Crystal & Symmetry & Method & Total magnetic moment [μB/formula unit] \\
\hline
rhombohedral HgInPSe & R3m & HSE06+D3 & 0.00 \\
hexagonal ytterbium telluride (YbTe) & P6$_3$/mmc & r²SCAN & 0.00 \\